{"formula": "Pd₅PtBi₂", "sg": "Pbam", "xc": "r²SCAN", "field gradient Vzz (Bi) [×10²¹ V/m²]": 1.12, "quadrupole coupling size (Bi) [MHz]": 11.4, "highest NQR line (Bi) [MHz]": 1.90}
{"formula": "Nd₃Ni₁₃B₂", "sg": "P6/mmm", "xc": "r²SCAN", "field gradient Vzz (B) [×10²¹ V/m²]": -0.52, "field gradient's asymmetry (B)": 0.00, "quadrupole coupling size (B) [MHz]": 0.506, "highest NQR line (B) [MHz]": 0.253}